DFT results

We ran AM05 on Nb2Ag in I4/mmm and found that its volume of the unit cell is 103.8 Å³ and its number of formula units Z is 2.
When Ca3Mg3In2 in P-62m is calculated with r²SCAN, the volume of the unit cell (Z = 1) is 236.5 Å³.
We ran r2SCAN+rVV10 on Cu(NH3)2(C2N3)2 in P2_1/c and found that its volume of the unit cell is 409.6 Å³ and its number of atoms in the cell is 38.
We ran GGA-PBEsol on VMo4Sn in Cmmm and found that its volume of the unit cell (Z = 2) is 187.8 Å³.